First-principles data

Q: What does r2SCAN give for CaW2O6 in C2/m?
A: The mean spins with what they induce (W) is 0.99 μB.

Task: estimate the r2SCAN result for CoRh2Pt3 in P21/m.
Answer: computed band gap with spin-orbit coupling 0.00 eV

Task: estimate the SevenNet-0 (machine-learned potential) result for Nb2Mo2CN3 in P2/m (remark: without LO-TO splitting).
Answer: highest zone-center phonon 551 cm⁻¹

Q: What does HSE06 give for silicon-site iron (Fe_Si) in a-O0.6667Zr0.1667Si0.1667 (remark: this method failed its lab check; a learned potential made the glass; the carrier often lies away from the defect)?
A: The standard deviation over sites of the transition level above valence band (+1/-1) is 0.35 eV.

Q: What does r2SCAN+rVV10 give for Ir(111) on a Sr-terminated SrSnO3(010) (orthorhombic perovskite structure) substrate (remark: this method failed a lab check: a work of adhesion's change between two substrates)?
A: The work of separation is 0.930 J/m², the work of adhesion (at most twice the metal's surface energy) is 0.930 J/m² and the contact angle is 133 degrees.

Task: estimate the r2SCAN result for Sc2Se in Pnma.
Answer: electrons outside the atoms per formula unit 0.08

Q: What does HSE06 give for Ba4Ca2NdAgHf8O24 in Pmm2 (remark: 4f levels left out)?
A: The computed band gap is 4.43 eV.

Q: What does r2SCAN with spin–orbit coupling give for electrons in the conduction band of YBiSn2O7 in Imma?
A: The highest power factor over relaxation time (with a coefficient of at least 100 microvolt per K, 300 K) is 3.2 ×10¹⁰ W/(m K² s).

Task: estimate the HSE12s result for CdHg2Zn2S5 in C2221.
Answer: computed band gap 1.59 eV

Task: estimate the HSE06 result for S on F's site in BaPbF6 in R-3 (remark: further charges may be stable).
Answer: transition level above valence band (0/-1) 4.13 eV and transition level below conduction band (0/-1) 1.23 eV

Task: estimate the r2SCAN result for Rb2NaAlO3 in C2/m.
Answer: formation energy -2.13 eV per atom

Q: What does r2SCAN give for ScZr5C6 in C2/m?
A: The elastic constant (C44) is 157 GPa, the elastic constant (C55) is 156 GPa, the elastic constant (C66) is 151 GPa, the elastic constant (C15) is -6.0 GPa, the elastic constant (C25) is 6.5 GPa and the elastic constant (C35) is 0.9 GPa.

Q: What does r2SCAN with HSE06 band edges give for copper-site zinc (Zn_Cu) in Cu2MgTiS4 in I-42m (remark: further charges may be stable)?
A: The zero phonon line (hole capture at charge 0) is 1.63 eV, the relaxation energy (hole capture at charge 0) is 0.07 eV, the emission peak if radiative (hole capture at charge 0) is 1.55 eV and the emission width at 300 K (hole capture at charge 0) is 0.14 eV.

Task: estimate the dielectric-dependent PBE0 result for an a-Zr0.6Al0.4O1.31N0.33/GaN gate stack (remark: a learned potential made the glass).
Answer: computed insulator gap 4.874 eV

Q: What does HSE06 give for a zirconium-on-barium antisite defect (Zr_Ba) in Ruddlesden–Popper Ba3Zr2O7 (on the 4e position, fractional coordinates 0, 0, 0.19) (remark: further charges may be stable)?
A: The transition level above valence band (+2/+1) is 4.37 eV and the transition level below conduction band (+2/+1) is 0.32 eV.

Task: estimate the PBEsol result for LiBaScAs2 in I-4m2 (in the unit cell of LiBaScP2).
Answer: computed smallest direct gap 0.633 eV

Q: What does r2SCAN+rVV10 give for SrAg2Se2 in P-3m1?
A: The density is 6.29 g/cm³, the energy above competing phases is 12 meV/atom and the cohesive energy is 3.75 eV/atom.

Task: estimate the r2SCAN result for the (100) surface plane of Ti2RuCoSi2 in Pmn21 (3.8 Å thick).
Answer: density of states within about 0.2 eV of the Fermi level 0.748 states/eV per atom

Task: estimate the r2SCAN+U+rVV10 result for Ba16MgMn7I48 in P-1.
Answer: formation energy -1.69 eV per atom

Q: What does r2SCAN with spin–orbit coupling give for Fe3Pd6Cu2 in C2/m?
A: The magnetic anisotropy constant is 1.11 MJ/m³, the magnetic anisotropy energy is 0.35 meV per magnetic atom, the magnetic anisotropy field is 3.1 T, the magnetic hardness parameter is 1.33, the bound on the energy product is 156 kJ/m³ and the spin magnetisation is 0.89 T.

Task: estimate the r2SCAN result for GaAl in C2/m.
Answer: interband ε2 (0.5 eV) 50, interband ε2 (0.75 eV) 51, interband ε2 (1 eV) 59, interband ε2 (1.25 eV) 72, interband ε2 (1.5 eV) 39 and interband ε2 (2 eV) 14

Task: estimate the MGGAC result for Li2LuYSe4 in P2/m.
Answer: computed smallest direct gap 2.439 eV

Q: What does r2SCAN+rVV10 give for CsRbAuSb in P21/m?
A: The computed least direct gap is 1.22 eV and the computed band gap with spin-orbit coupling is 1.09 eV.

Q: What does r2SCAN give for Ca4MgPt in F-43m?
A: The states at the Fermi level is 0.70 per eV per atom.

Task: estimate the r2SCAN result for Y3RhPt2GaSn2 in Amm2.
Answer: elastic constant (C44) 53.8 GPa, elastic constant (C55) 63.9 GPa and elastic constant (C66) 62.0 GPa

Task: estimate the r2SCAN result for Hf3TiN in C2/m.
Answer: unscreened plasma energy of free electrons 2.83 eV, least unscreened plasma energy over polarisations 2.68 eV, lowest plasmon 15.96 eV, sunlight absorbed by an opaque piece 47 %, daylight through a 10 nm film 23 % and width of hyperbolic range 0.00 eV

Q: What does PBEsol give for MoPdNi2Ge2 in P4mm (-0.5% uniaxial deformation along [001])?
A: The density of states within about 0.2 eV of the Fermi level is 0.840 states/eV per atom, the energy relative to the unstrained cell is 0.191 meV/atom and the uniaxial stress, positive in tension is -0.911 GPa.

Q: What does r2SCAN+rVV10 give for MnPd2Te6 in C2/m?
A: The log moment slope with log volume is 0.35 and the hydrostatic bulk modulus is 33.2 GPa.

Q: What does PBEsol on HSE06 bands give for electrons in the conduction band of zinc-blende ZnSe in F-43m?
A: The drift mobility at 300 K is 740 cm²/(V s), the weighted mobility at 300 K is 37 cm²/(V s), the diffusion coefficient at 300 K is 19 cm²/s, the momentum relaxation time at 300 K is 60 fs, the acoustic branches share of resistance to nearest 5 percent is 0.00 and the conductivity mass at 300 K is 0.14 m_e.

Q: What does r2SCAN with HSE06 band edges give for Ge vacancy in Al6Ge5 in R-3c (site 18e at 0.35 0 0.25, in the growth that favours it most)?
A: The formation energy with Fermi level in mid gap is 2.06 eV.

Task: estimate the r2SCAN+rVV10 result for kesterite Ag2ZnSnTe4.
Answer: highest phonon frequency 190 cm-1, highest longitudinal phonon frequency at gamma 190 cm-1, mean phonon frequency 107 cm-1, Debye temperature of the mean phonon frequency 206 K, widest phonon gap 25 cm-1 and zero point energy 20.0 meV/atom

Q: What does r2SCAN give for the (100) surface of Ti6Rh7Al16 in Fm-3m (ending in half a plane of Rh over Ti)?
A: The outer atoms move out from slab middle (Rh) is -0.61 Å.